strontium thorium phosphide SrThP2 [R-3m]; r²SCAN+rVV10; conventional cell volume (hexagonal axes, 12 atoms) 329.6 Å³
Mg-Pd-Ga compound MgPdGa [I4mm]; GGA-PBEsol; conventional cell volume (Z = 2) 94.32 Å³
molybdenum tetrachloride (MoCl4) [C2/m]; rev-vdW-DF2; conventional cell volume (20 atoms) 452.8 Å³
sodium chromite (NaCrO2) [C2/m]; GGA-PBE; conventional cell volume (8 atoms) 83.14 Å³; volume per atom 10.39 Å³
Mg-Ta-Au compound MgTaAu2 [Pmmm]; GGA-PBEsol; conventional cell volume (Z = 1) 68.36 Å³
Co-Sn compound Co3Sn2 [R-3m]; GGA-PBEsol; conventional cell volume (hexagonal axes, 30 atoms) 440.7 Å³
As2In4NSb [Pmm2]; GGA-PBEsol; conventional cell volume (Z = 1) 204.8 Å³; volume per atom 25.60 Å³
calcium cadmium niobium oxide CaCdNb2O7 [Ima2]; GGA-PBEsol; conventional cell volume 561.4 Å³; number of formula units Z 4
strontium hafnium copper antimonide SrHfCu2Sb4 [P4mm]; PW91; conventional cell volume 189.2 Å³; number of atoms in the cell 8
palladium indium fluoride Pd2InF8 [C2/m]; HISS; conventional cell volume 307.8 Å³; number of formula units Z 2
La-In compound La4In [P21/c]; r²SCAN; conventional cell volume (Z = 2) 336.0 Å³; volume per atom 33.60 Å³
Zr-Ni-Ag-Al compound ZrNiAgAl [P-3m1]; r²SCAN; conventional cell volume (8 atoms) 132.1 Å³
Nb-Mo-Ti compound NbMoTi6 [P4/mmm]; GGA-PBEsol; conventional cell volume 130.9 Å³; number of formula units Z 1
BiSbSc2Se6 [Cm]; r²SCAN+D3(BJ); conventional cell volume (20 atoms) 517.3 Å³
spinel lithium zinc niobate; SevenNet-0 (machine-learned potential); conventional cell volume 324.3 Å³; number of atoms in the cell 28; volume per atom 11.58 Å³
alpha-tellurium dioxide; GGA-PBE; conventional cell volume 186.1 Å³; number of formula units Z 4